r2SCANh gives Cs2Ga2AsPO in Cm (remark: doubtful: it includes the strain energy of another functional's geometry) an energy relative to the composition-weighted average of Cs2Ga2As2O and Cs2Ga2P2O in their C2/m forms of 3.254 meV atom⁻¹.